First-principles data

r2SCAN+U+rVV10 predicts that RbCuO (space group I4/mmm) has a bulk modulus of 33 GPa.
DD-RSH-CAM predicts that cubic pyrochlore Ca$_2$Ta$_2$O$_7$ (biaxially strained by +2% in the (001) plane) has a calculated smallest direct gap of 4.463 eV.